LiAg2PuO4 in P2/m was studied in r2SCAN+U, where its maximum sphere-projected spin moment equals 2.71 μ_B. Within r2SCAN, Mo5Cr in Cmmm is found to have a maximum sphere-projected spin moment of 1.40 μ_B. Within r2SCAN, CuAuF4 in P-1 is found to have a maximum sphere-projected spin moment of 0.70 μ_B and an energy difference E_non-AM − E_AM between the most stable non-altermagnetic and altermagnetic orders of -35 meV per magnetic atom. MnNiP2 in Pmc21 was studied in r2SCAN, where its maximum sphere-projected spin moment equals 1.96 μ_B and its energy difference E_non-AM − E_AM between the most stable non-altermagnetic and altermagnetic orders equals -8.5 meV per magnetic atom.